Within DFT (r2SCAN), Co2 Fe1 (No. 123) is found to have a shear elastic modulus of 115 GPa, a modulus of elasticity of 289 GPa, a Poisson's coefficient ν of 0.26, a density of 8.54 g/cc, a hydrostatic bulk modulus of 200 GPa and a universal elastic anisotropy index of 0.62.

Within DFT (r2SCAN), Hf9 N10 (No. 12) is found to have a shear elastic modulus of 173 GPa and a modulus of elasticity of 423 GPa.

ZrTi2Zn3 (P4/mmm) was studied in DFT (r2SCAN), where its shear elastic modulus equals 54.1 GPa, its modulus of elasticity equals 140 GPa, its Poisson's coefficient ν equals 0.29, its density equals 6.52 g/cc, its hydrostatic bulk modulus equals 114 GPa and its universal elastic anisotropy index equals 3.1.

Within r2SCAN+rVV10, Cr1 Cs8 F1 N9 O5 (No. 1) is found to have a shear elastic modulus of 4 GPa and a modulus of elasticity of 12 GPa.